{"compound": "m-TaS3", "method": "r²SCAN+rVV10", "formation energy from the elements [eV per atom]": -0.96}
{"compound": "Au4AgIn", "space_group": "C2/m", "method": "N12", "D(E) averaged from about 0.4 eV below to about 0.4 eV above EF [states/eV per atom]": 0.288}
{"compound": "Cr2CoPt9", "space_group": "P4/mmm", "method": "r2SCAN", "DOS at the Fermi level (SOC included) [per eV per atom]": 1.05, "cohesive energy with SOC [eV per atom]": 5.08}
{"compound": "Ba3La7Cr7Ti3O30", "space_group": "P1", "method": "r²SCAN+U shifted to the HSE06 gap", "long-wavelength refractive index": 2.23, "clamped-ion dielectric permittivity ε(∞)": 4.98, "n(589 nm)": 2.30, "double refraction at long wavelengths": 0.022, "double refraction for 589 nm light": 0.025, "Abbe number": 24}